First-principles data

CaMg₅N₄ (R3m) / r²SCAN / calculated E_g: 1.70 eV
As₂BaHfO₈ (C2/m) / r²SCAN / theoretical density: 5.17 g/cm³ / E_compound − E_competing phases: -20 meV/atom / energy of cohesion: 5.49 eV atom⁻¹
Na3SbS4 (I-43m) / an independent-particle absorption spectrum (r2SCAN, shifted to HSE06's gap) / 589 nm birefringence: 0.000 / refractive index at 589 nm: 2.26 / calculated blueshift of the optical absorption onset from the electronic band gap: 0.49 eV
alpha-AlH₃ / GLLB-SC (remark: doubtful) / hole effective mass m_h* harmonically averaged over directions: 1.338 mₑ
GaLi₂Tb (Fm3̄m), temperature: 300 / PBEsol / undoped Seebeck coefficient at 300 K on which both scattering models agree: -13 μV/K
As₄K₄SnSr₂ (P6₃cm) / r2SCAN+rVV10 / formation enthalpy: -0.86 eV atom⁻¹
GaCrF6 (R-3) / PBE / theoretical density: 3.91 g/cm³ / E_compound − E_competing phases: 5 meV/atom / energy of cohesion: 4.33 eV atom⁻¹
H₂Hf₂Pd (I4/mmm) / r²SCAN / theoretical density: 12.40 g/cm³ / E_compound − E_competing phases: 51 meV/atom / energy of cohesion: 4.85 eV atom⁻¹ / total density of states (TDOS) at E_F: 0.71 per eV per atom
rock-salt LaSe / r²SCAN / DOS within ~0.2 eV of E_F: 0.600 states/eV per atom / Fermi velocity averaged over the Fermi surface: 6.925 10⁵ m/s / ħω_p (directional average): 5.480 eV / orientationally averaged ρλ figure of merit: 12.06 10⁻¹⁶ Ω m²
cubic CZr / r²SCAN / DOS within ~0.4 eV of E_F: 0.124 states/eV per atom
Ca₃NNa (R3m) / phonons alone in PBEsol, at 300 K / 300 K mean free path of conduction electrons: 24.5 nm
Ba2Sr2Ta2O9 (P321) / HSE06 / volume: 15.2 A^3/atom
Au₃CsTe₂ (P3̄m1) / PBEsol / hole effective mass m_h* harmonically averaged over directions: 0.606 mₑ / polycrystalline shear modulus in the Voigt-Reuss-Hill approximation: 5.39 GPa / Young's modulus (Voigt–Reuss–Hill average): 14.09 GPa / C11: 21.49 GPa / C12: 9.73 GPa
Ge₂TaTi (P4/mmm) / r²SCAN / DOS within ~0.2 eV of E_F: 0.559 states/eV per atom / Fermi velocity averaged over the Fermi surface: 4.412 10⁵ m/s / polycrystalline shear modulus in the Voigt-Reuss-Hill approximation: 62.26 GPa / Young's modulus (Voigt–Reuss–Hill average): 162.8 GPa / C11: 219.8 GPa / C12: 151.1 GPa
cubic (3C) AlGaN₂ layer with a thickness of 20 µm and a doping density of 2 × 10¹⁵ cm⁻³ / Quantum ESPRESSO (PBE) / electrical breakdown voltage: 3410 V / peak E-field at breakdown: 2.12 MV/cm / log₁₀ tunnelling current density at breakdown: -8.66 A/cm² / electric field for an electron ionisation coefficient of 10⁴ cm⁻¹: 3.22 MV/cm
P₂SiW₃ (Amm2), wavelength: 633, thickness: 10 / r²SCAN / smallest eigenvalue of the plasma frequency tensor: 4.74 eV / reflectance R at λ = 633 nm: 45 % / Q_LSP (−ε′/ε″) at 633 nm: 0.00 / color coordinate L*: 72 / a* (CIE 1976 L*a*b*): -1 / b* color value (+ yellow, − blue): 6
Na₄O₃Rb₂ (R3̄m) / r2SCAN+rVV10 / formation enthalpy: -1.26 eV atom⁻¹
I₆Nb₃Se (Cm) / r2SCAN+rVV10 / site magnetic moment (max.): 0.38 Bohr magnetons / saturation magnetic polarisation J_s: 0.00 T / energy advantage of parallel spin alignment over the best alternative arrangement: -10.1 meV per magnetic atom
I₂N₂TiZr (Pmm2) / HSE06 / calculated E_g: 1.30 eV
F₆LaSc (P2/m) / SCAN / volume: 14.7 A^3/atom
NaNbO₆W (R3) / r²SCAN / theoretical density: 5.12 g/cm³ / E_compound − E_competing phases: 51 meV/atom / energy of cohesion: 6.12 eV atom⁻¹
MAX-phase CGaV₂ / r²SCAN / theoretical density: 6.48 g/cm³ / energy of cohesion: 5.54 eV atom⁻¹ / total density of states (TDOS) at E_F: 0.58 per eV per atom; vs experiment: density 6.39 g/cm³ (theoretical density from lattice parameters)
elpasolite Br₆Cs₂NaSc / G0W0@r2SCAN / smallest direct energy gap from single-shot GW with r²SCAN orbitals and eigenvalues: 6.18 eV / ΔE_g (direct minus fundamental, G0W0 from r²SCAN): 0.00 eV
MgCN₃H₃ (P6₃/m) / r²SCAN / formation enthalpy: -0.53 eV atom⁻¹
ordered Sc₀.₅Ga₀.₅N (P3m1) / PBE / static dielectric constant: 13.3
CaO₆SrTi₂ (I4̄2m), neutral O monovacancy (site 2 of 2), 40-site supercell / r²SCAN (remark: doubtful: the moment doesn't fit the electron count, so bands are partly filled on this k-mesh) / total spin magnetic moment of the cell: 1.778 Bohr magnetons / maximum atom-resolved spin moment: 0.115 Bohr magnetons
orthorhombic InLiSe₂ / r2SCAN+rVV10 / theoretical density: 4.48 g/cm³ / E_compound − E_competing phases: -72 meV/atom / energy of cohesion: 3.44 eV atom⁻¹; vs experiment: density 4.47 g/cm³ (orthorhombic)
Ta2MoN3 (P-6m2) / PET-MAD-S 1.6 (machine-learned potential) / C44: 130.4 GPa / Poisson's ratio from the Hill-averaged bulk and shear moduli: 0.243 / v_L (polycrystal): 6.123 km/s / transverse sound velocity v_t of the polycrystalline aggregate: 3.566 km/s / Debye temperature from elastic wave velocities: 537.0 K
AlGa₂P₃ (I4̄m2) / PET-OMat-S (machine-learned potential) / volume: 20.9 A^3/atom
O₆UW (R3̄) / r²SCAN / calculated E_g: 2.02 eV
Mg₇S₁₁Zr₂ (Immm) / PBEsol / theoretical density: 3.02 g/cm³
I₆PtTl₂ (P4/mnc) / HSE06 / calculated E_g: 1.36 eV